DFT (r2SCAN) run on Co₄Pt₃Sb (R3̄m, rhombohedral) finished: unit-cell volume (hexagonal axes, Z = 3) = 338.4 Å³
rev-vdW-DF2 run on ScMnSe₃ (C2/m, monoclinic) finished: cell volume = 464.6 Å³, number of atoms in the cell = 20
DFT (PBE) run on PrSbTe (Pnma, orthorhombic) finished: unit cell volume = 370.1 Å³, number of formula units Z = 4
DFT (r2SCAN) run on Cr₃Ni₃Pd (I4/mmm, tetragonal) finished: cell volume (56 atoms) = 691.0 Å³
DFT (r2SCAN) run on HfZrMo₂N₄ (R3m, rhombohedral) finished: volume of the conventional unit cell (hexagonal axes) = 264.1 Å³, number of atoms in the cell = 24
DFT (r2SCAN) run on Hg3FeS4 (Pmm2) finished: unit cell volume = 192.8 Å³, number of atoms in the cell = 8
r2SCAN+rVV10 run on BaAgCuSiSe₄ (I4̄, tetragonal) finished: unit cell volume (Z = 2) = 392.8 Å³
DFT (PBEsol) run on layered LiCoO2 (R-3m) finished: volume of the unit cell (hexagonal axes) = 94.70 Å³, number of formula units Z = 3, volume per atom = 7.891 Å³
AM05 run on VO₂ (Fm3̄m, cubic) finished: unit cell volume (Z = 4) = 103.6 Å³
DFT (r2SCAN) run on TiWC (P4/nmm, tetragonal) finished: unit-cell volume (Z = 2) = 75.42 Å³, volume per atom = 12.57 Å³
DFT (r2SCAN) run on SrCuRuGe₂ (I4̄m2, tetragonal) finished: volume of the conventional unit cell (10 atoms) = 189.8 Å³
PBEsol+D3 run on Hg2ZnSeTe2 (I-4m2) finished: volume of the unit cell = 353.1 Å³, number of atoms in the cell = 12, volume per atom = 29.43 Å³
DFT (r2SCAN) run on Y5ScAs6 (C2/m) finished: unit-cell volume = 576.7 Å³, number of formula units Z = 2, volume per atom = 24.03 Å³
r2SCAN+rVV10 run on SrCr2O4 (Pmmn) finished: volume of the unit cell = 346.1 Å³, number of formula units Z = 4
DFT (PBEsol) run on CuPbF₆ (P3̄1c, trigonal) finished: cell volume = 220.2 Å³, number of formula units Z = 2
DFT (PBE) run on AuInSn (P3m1, trigonal) finished: conventional cell volume = 75.56 Å³, number of atoms in the cell = 3
r2SCAN+rVV10 run on RuPt (P3̄m1, trigonal) finished: cell volume V = 57.61 Å³, number of formula units Z = 2
PET-MAD-S 1.6 (machine-learned potential) run on ZrTiSi₂ (Pmn2₁, orthorhombic) finished: volume of the conventional unit cell = 130.2 Å³, number of atoms in the cell = 8
hybrid DFT (HSE06) run on Ti₂MnIr₂NiAl₂ (P4̄m2, tetragonal) finished: unit cell volume (8 atoms) = 106.3 Å³, volume per atom = 13.29 Å³
DFT (r2SCAN) run on HfTaB2P (P3m1) finished: unit cell volume = 61.05 Å³, number of atoms in the cell = 5, volume per atom = 12.21 Å³
DFT (PBEsol) run on InAlO₃ (P6₃/mmc, hexagonal) finished: unit cell volume = 109.3 Å³, number of atoms in the cell = 10
DFT (r2SCAN) run on CaO₂ (Cmcm, orthorhombic) finished: unit cell volume = 167.7 Å³, number of atoms in the cell = 12
r2SCAN+rVV10 run on C₁₄H₁₃BrF₄N₂O (P1̄, triclinic) finished: unit cell volume = 697.2 Å³, number of formula units Z = 2
CHGNet 0.3.0 (machine-learned potential) run on Co₂Si (P6₃/mmc, hexagonal) finished: cell volume (Z = 2) = 64.41 Å³, volume per atom = 10.73 Å³